crystal & space group & theory & result \\
\hline
PrRhI & P$\bar{3}$m1, trigonal & r²SCAN+D4 & exfoliation energy 10.7 meV/Å²; exfoliation energy without the dispersion term 2.67 meV/Å² \\
3R-NbS$_{2}$ & - & r²SCAN+rVV10 & exfoliation energy 22.3 meV/Å²; exfoliation energy without the dispersion term 4.6 meV/Å² \\
Nb$_{4}$S$_{9}$ & R3m, rhombohedral & r²SCAN+rVV10 & exfoliation energy 14.5 meV/Å² \\
BaAu$_{2}$Bi$_{4}$ & Cmmm, orthorhombic & r²SCAN+rVV10 & exfoliation energy 36.6 meV/Å²; exfoliation energy 115 meV/atom; layer states at Fermi level 0.38 per eV per atom; layer work function 4.52 eV; layer thickness between outermost nuclei 6.47 Å \\